Calculated properties

[MACE-MPA-0 (machine-learned potential)] LiPr2O3H (Immm): volume = 12.1 Å³ per atom
[r²SCAN] Zr2InN MAX phase: mean energy of a set of vacancies = 2.02 eV